When KRb5Te3 (C2/c) is calculated with r2SCAN+rVV10, the cell volume V is 1791 Å³ and the number of atoms in the cell is 36. When GeC5 (P3m1) is calculated with SevenNet-0 (machine-learned potential), the cell volume V is 43.90 Å³ and the number of formula units Z is 1. We ran PBE on Lu3Cr2Si3 (Cmcm) and found that its conventional cell volume is 591.0 Å³ and its number of formula units Z is 4. We ran r2SCAN+U on Mn2F5 (P-1) and found that its cell volume V (Z = 2) is 186.5 Å³.